Calculated properties

We ran mBEEF on a (001)-oriented surface of Hf-Au-In compound HfAuIn [Cmcm] (film thickness 5.1 Å) (remark: doubtful: it includes the strain energy of another functional's geometry) and found that its surface energy γ is 1.3 J/m².